DFT results

crystal & space group & system & functional & remark & energy relative to the R-3m phase [meV per atom] \\
\hline
Na5InF8 & R-3m, No. 166 & relaxed from C2/m & PBEsol+D3(BJ) & - & 0.00 \\
Sb2S2Te & R3m, No. 160 & - & LDA & doubtful: it includes the strain energy of another functional's geometry & -70.27 \\